First-principles data

crystal	symmetry	functional	result
HfTi₃Pd₂	P4mm	PBEsol	conventional cell volume 98.27 Å³; number of atoms in the cell 6
Ni5IrGe3	Amm2	MACE-MPA-0 (machine-learned potential)	cell volume (18 atoms) 224.0 Å³
NbMoTe	P4/nmm	vdW-DF-cx	volume of the unit cell (Z = 2) 121.4 Å³; volume per atom 20.24 Å³
AgAu₂PS₄	I4̄2m	PBEsol	volume of the conventional unit cell (16 atoms) 328.9 Å³
Zr₂CuSn	P4/mmm	SevenNet-l3i5 (machine-learned potential)	cell volume V (4 atoms) 79.51 Å³; volume per atom 19.88 Å³
Zr₇In	Fm3̄m	MS-B86bl	unit cell volume 733.1 Å³; number of formula units Z 4
B₄AsP₃	Cm	MS-B86bl	cell volume V 196.2 Å³; number of formula units Z 2
Na₅Nd₄Ge₄O₁₆F	I4̄	r2SCAN	unit-cell volume 825.6 Å³; number of atoms in the cell 60
Zr₃Ru₂Cu	Cmmm	PBEsol	unit-cell volume (12 atoms) 202.2 Å³
BaAg₇FeV₇F₄₈	C2/m	r2SCANh	cell volume (128 atoms) 1778 Å³
MoPd2	R-3m	EAM (force field)	unit-cell volume (hexagonal axes, 9 atoms) 141.6 Å³
Cu₂RhTiO₆	R3̄m	r2SCAN	unit cell volume (hexagonal axes, 30 atoms) 305.4 Å³